r2SCAN+rVV10 gives an Au(111)/Nb2O5(110) stack a metal–substrate distance of 2.34 Å. r2SCAN+rVV10 predicts that a TiAl(101)/LaAlO3(10−10) stack has a metal–substrate distance of 1.34 Å. r2SCAN+rVV10 predicts that an Ir(111)/NiSi(111) stack has a metal–substrate distance of 1.71 Å. r2SCAN+rVV10 predicts that an Al3Sc(111)/LiYF4(101) stack has a metal–substrate distance of 1.94 Å.